Computed values

BaEuPBr in R3m was studied in r²SCAN+rVV10, where its E_hull equals 23 meV atom⁻¹, its cohesion energy equals 4.23 eV/atom, its electronic density of states at the Fermi level N(E_F) equals 0.40 per eV per atom, its Sommerfeld constant without mass enhancement equals 3.72 mJ/(mol K²) and its density equals 5.12 g/cm^3.
MgNiAs in R-3m was studied in r²SCAN, where its E_hull equals 31 meV atom⁻¹, its cohesion energy equals 3.57 eV/atom, its electronic density of states at the Fermi level N(E_F) equals 0.44 per eV per atom, its Sommerfeld constant without mass enhancement equals 3.12 mJ/(mol K²) and its density equals 5.63 g/cm^3.
Within r²SCAN, SrCaMgZn in P4mm is found to have an E_hull of 44 meV atom⁻¹, a cohesion energy of 1.89 eV/atom, an electronic density of states at the Fermi level N(E_F) of 0.76 per eV per atom, a Sommerfeld constant without mass enhancement of 7.16 mJ/(mol K²) and a density of 2.99 g/cm^3.
Mg4In2Ga3 in C2/m was studied in r²SCAN, where its E_hull equals 82 meV atom⁻¹, its cohesion energy equals 2.31 eV/atom, its electronic density of states at the Fermi level N(E_F) equals 0.37 per eV per atom, its Sommerfeld constant without mass enhancement equals 7.92 mJ/(mol K²) and its density equals 4.83 g/cm^3.
CoRhP in Pnma was studied in r²SCAN, where its E_hull equals 69 meV atom⁻¹, its cohesion energy equals 5.10 eV/atom, its electronic density of states at the Fermi level N(E_F) equals 0.55 per eV per atom, its Sommerfeld constant without mass enhancement equals 3.87 mJ/(mol K²) and its density equals 9.17 g/cm^3.
RhPdGe2 in Pmc2_1 was studied in r²SCAN, where its E_hull equals 0.0 meV atom⁻¹, its cohesion energy equals 4.84 eV/atom, its electronic density of states at the Fermi level N(E_F) equals 0.30 per eV per atom, its Sommerfeld constant without mass enhancement equals 2.84 mJ/(mol K²) and its density equals 9.44 g/cm^3.
Within r²SCAN, harmonic, YGa2 in P6/mmm (element: Ga) is found to have a band-edge frequency ratio f_upper/f_lower of the first phononic bandgap calculated with r2SCAN (1 if no gap exists) of 1, a zero-point energy (ZPE) calculated with r2SCAN of 27.5 meV atom⁻¹, a vibrational contribution to the entropy at 298 K using the r²SCAN functional of 110.4 J/(mol K), a Ga phonon band center from r2SCAN of 159 cm^-1, a mean force constant of Ga (r2SCAN) of 131 N/m and a r2SCAN rms vibrational amplitude of Ga per Cartesian direction at 0 K of 0.0454 Å.
Sr2NiRh4Sb3 in P-4m2 was studied in r²SCAN, where its E_hull equals 22 meV atom⁻¹, its cohesion energy equals 4.41 eV/atom, its electronic density of states at the Fermi level N(E_F) equals 0.60 per eV per atom, its Sommerfeld constant without mass enhancement equals 14.1 mJ/(mol K²), its density equals 8.07 g/cm^3 and its SOC-corrected formation energy equals -0.639 eV/atom.